compound & theory & remark & result \\
\hline
Im-3m Nb(100) on Aea2 Si2CN4(100) & r²SCAN+rVV10 & this method failed a lab check: work of separation & ideal work of separation (W$_{sep}$) 2.49 J m-2 \\
I4mm BaSrTi2O6(100) [perovskite (110)] on P-4m2 AlInP2(112) [zincblende (110)] & r²SCAN+rVV10 & - & ideal work of separation (W$_{sep}$) 1.38 J m-2; shortest distance across the interface 1.81 Å; interfacial dipole energy -2.00 eV \\
Fm-3m Pd(100) on I-4 ZnIn2Te4(001), fit 2 & r²SCAN+rVV10 & this method failed a lab check: work of separation & ideal work of separation (W$_{sep}$) 2.20 J m-2 \\
ZrO$_2$ (110) (polar orthorhombic hafnia structure) covered by Pd (111) & r²SCAN+rVV10 & this method failed a lab check: a work of adhesion's change between two substrates & separation work 1.62 J m-2; W$_{ad}$ (capped at 2γ_metal) 1.62 J m-2; equilibrium wetting angle θ$_{eq}$ 98.2 ° \\
orthorhombic CdP$_2$ (100) covered by rhombohedral RbIO$_3$ (11-20) & r²SCAN+rVV10 & - & ideal work of separation (W$_{sep}$) 0.36 J m-2; shortest distance across the interface 2.37 Å; interfacial dipole energy -0.65 eV \\
Fm-3m PbF2(111) on Cmcm TlI(010), fit 2 & r²SCAN+rVV10 & - & ideal work of separation (W$_{sep}$) 0.317 J m-2; shortest distance across the interface 2.97 Å; interfacial dipole energy 0.292 eV \\
P42/nmc HfO2(001) on P63/mmc BN(0001) & r²SCAN+rVV10 & - & ideal work of separation (W$_{sep}$) 0.329 J m-2; shortest distance across the interface 2.92 Å; interfacial dipole energy 0.143 eV \\
cubic MgAg (100) covered by cubic PtAl (100) & r²SCAN+rVV10 & - & ideal work of separation (W$_{sep}$) 2.20 J m-2; shortest distance across the interface 2.52 Å; contact potential difference V$_{CPD}$ 0.35 eV \\